compound, space group, functional, "cell volume (hexagonal axes, 30 atoms) [Å³]"
ordered SnZr₀.₅Ti₀.₅O₃, "R3m, no. 160", MACE-MPA-0 (machine-learned potential), 430.7